We ran r2SCAN+rVV10 shifted to the HSE06 gap on Br4 I1 Tl1 (C2/c, no. 15) and found that its n_∞ is 2.24, its clamped-ion dielectric permittivity ε(∞) is 5.03, its refractive index at 589 nm is 2.92, its birefringence in the long-wavelength limit is 0.482, its birefringence Δn at 589 nm is 0.911 and its direct absorption onset at α = 1 μm⁻¹ is 2.01 eV. When Ge1 I1 K1 O6 (P312, no. 149) is calculated with r2SCAN, the ∂E_g/∂p is 57.0 meV/GPa, the calculated slope of E_g versus the natural logarithm of volume is -2.72 eV, the calculated volume deformation potential of the minimum direct band gap is -2.78 eV and the bulk modulus of elasticity is 47.7 GPa.